First-principles data

We ran HSE06 hybrid DFT on Bi2 S2 Se1 (R-3m, #166) and found that its optical permittivity ε_opt is 12.4, its index of refraction (n) is 3.52, its birefringence is 0.943, its electronic zero-frequency reflectivity R(0) is 0.311 and its clamped-ion polarisability is 25.7 Å³ per formula unit.

When Te3 Y2 (C2/m, #12) is calculated with r2SCAN and r2SCAN+rVV10, the optical permittivity ε_opt is 8.27, the ionic part of the relative permittivity is 8.66, the index of refraction (n) is 2.88, the birefringence is 0.101, the electronic zero-frequency reflectivity R(0) is 0.234 and the clamped-ion polarisability is 29.2 Å³ per formula unit.

When Cd1 Mg4 Se5 (P3m1, #156) is calculated with r2SCAN and r2SCAN+rVV10, the optical permittivity ε_opt is 4.60, the ionic part of the relative permittivity is 2.59, the index of refraction (n) is 2.14, the birefringence is 0.008, the electronic zero-frequency reflectivity R(0) is 0.132 and the clamped-ion polarisability is 34.5 Å³ per formula unit.

When K2InCl5·H2O (Pnma, #62) is calculated with HSE06 hybrid DFT, the optical permittivity ε_opt is 2.55, the index of refraction (n) is 1.60, the birefringence is 0.042, the electronic zero-frequency reflectivity R(0) is 0.053 and the clamped-ion polarisability is 20.5 Å³ per formula unit.

We ran HSE06 hybrid DFT on AgFe2F8 (C2/m) and found that its optical permittivity ε_opt is 3.01, its index of refraction (n) is 1.74, its birefringence is 0.244, its electronic zero-frequency reflectivity R(0) is 0.072 and its clamped-ion polarisability is 13.1 Å³ per formula unit.

When S3 Sb2 (P21/c, #14) is calculated with HSE06 hybrid DFT, the optical permittivity ε_opt is 7.64, the index of refraction (n) is 2.76, the birefringence is 0.543, the electronic zero-frequency reflectivity R(0) is 0.220 and the clamped-ion polarisability is 21.4 Å³ per formula unit. Experiment gives S3 Sb2 (Pnma) an electronic permittivity of 7.2 (in the basal plane, 320 K, infrared reflectance). Experiment gives S3 Sb2 (amorphous) a refractive index of 2.943 (at 800 nm, ellipsometry). Experiment gives S3 Sb2 (stibnite, Pnma) a size of the birefringence of 0.37 (single crystal, at 431 nm, difference of two measured principal indices).

When Ag1 Ba1 Tb1 Te3 (Cmcm, #63) is calculated with HSE06 hybrid DFT, the optical permittivity ε_opt is 7.62, the index of refraction (n) is 2.76, the birefringence is 0.144, the electronic zero-frequency reflectivity R(0) is 0.219 and the clamped-ion polarisability is 31.6 Å³ per formula unit.

When B2 Ba1 Se6 (Cmce, #64) is calculated with r2SCAN meta-GGA, the optical permittivity ε_opt is 5.66, the index of refraction (n) is 2.38, the birefringence is 0.245, the electronic zero-frequency reflectivity R(0) is 0.167, the clamped-ion polarisability is 33.6 Å³ per formula unit and the wavenumber of the highest-lying longitudinal polar phonon is 648 cm^-1.